First-principles data

1. ScAlB2N4 (P3m1): LDA cell volume V 69.87 Å³, number of formula units Z 1
2. Co2Pd (P-3m1): GGA-PBEsol cell volume V 35.98 Å³, number of atoms in the cell 3
3. PoO2 (Pbcn): r²SCAN cell volume V (12 atoms) 187.4 Å³, volume per atom 15.62 Å³
4. Cu2PbSnSeTe3 (Ama2): r²SCAN cell volume V (Z = 4) 988.2 Å³
5. ScTi3Co4Ni4 (Cm): GGA-PBEsol cell volume V (Z = 2) 292.4 Å³, volume per atom 12.18 Å³
6. Y7Cu16TiO32 (P1): HSE cell volume V (Z = 1) 597.0 Å³
7. magnesium dimolybdate (MgMo2O7) (P42/m): r²SCAN cell volume V (20 atoms) 714.8 Å³
8. Dy5Co2In4 (Pbam): GGA-PBE cell volume V 512.6 Å³, number of atoms in the cell 22
9. W3Co (Pm-3n): GGA-PBEsol cell volume V 115.4 Å³, number of atoms in the cell 8, volume per atom 14.43 Å³
10. Sc3Ni2Zn3 (Cmcm): r²SCAN cell volume V 526.4 Å³, number of formula units Z 4
11. Nb2MoNi (Fm-3m): GGA-PBEsol cell volume V (Z = 4) 244.5 Å³, volume per atom 15.28 Å³
12. Sn4Bi2Sb (R-3m): r2SCAN+rVV10 cell volume V (hexagonal axes, Z = 3) 634.2 Å³, volume per atom 30.20 Å³
13. Tl2Pb5Bi2Te10 (R-3m): r²SCAN cell volume V (hexagonal axes) 1982 Å³, number of atoms in the cell 57
14. Ni2In (Fd-3m): HSE cell volume V 326.9 Å³, number of atoms in the cell 24
15. Ta2FePdSn2 (I-42d): r²SCAN cell volume V (24 atoms) 447.6 Å³
16. Ba3Bi4O9 (R32): GGA-PBEsol cell volume V (hexagonal axes, Z = 3) 915.1 Å³
17. ramsdellite MnO2 (Pnma): r2SCAN+U cell volume V 119.5 Å³, number of atoms in the cell 12
18. LaIr3GeSi (P-6m2): GGA-PBEsol cell volume V (6 atoms) 102.0 Å³
19. NaLi3S2 (P-4m2): GGA-PBEsol cell volume V 103.1 Å³, number of formula units Z 1
20. siderite (FeCO3) (R-3c): SevenNet-l3i5 (machine-learned potential) (remark: not the ground state) cell volume V (hexagonal axes) 305.5 Å³, number of atoms in the cell 30
21. BaIn2Se2S2 (Cccm): r2SCAN+rVV10 cell volume V 828.0 Å³, number of formula units Z 4
22. Mg8ScIr7F48 (R-3): r²SCAN cell volume V (hexagonal axes, Z = 3) 2419 Å³
23. Cu6AlSn (P-6m2): SevenNet-l3i5 (machine-learned potential) cell volume V 107.3 Å³, number of formula units Z 1, volume per atom 13.42 Å³
24. triclinic double perovskite strontium magnesium molybdenum oxide: r²SCAN cell volume V 123.0 Å³, number of formula units Z 1, volume per atom 12.30 Å³
25. melilite-type Ba2MgGe2O7: r²SCAN cell volume V 391.2 Å³, number of atoms in the cell 24
26. CuTi2As3 (P-4m2): LDA cell volume V (Z = 1) 91.56 Å³
27. PbTiGe2O7 (C2): SevenNet-0 (machine-learned potential) cell volume V (Z = 2) 294.4 Å³
28. YAlO3 (P3m1): GGA-PBEsol cell volume V 59.29 Å³, number of atoms in the cell 5
29. Tl4Al2SiTe2S5 (P-1): r2SCAN+rVV10 cell volume V 748.2 Å³, number of formula units Z 2, volume per atom 26.72 Å³
30. CeGa2 (P6/mmm): r²SCAN cell volume V 67.92 Å³, number of atoms in the cell 3, volume per atom 22.64 Å³
31. Sr5Ge3H (I4/mcm): GGA-PBE cell volume V (Z = 4) 1052 Å³, volume per atom 29.23 Å³
32. scheelite-type calcium molybdenum oxide: PET-OMat-S (machine-learned potential) cell volume V 322.6 Å³, number of formula units Z 4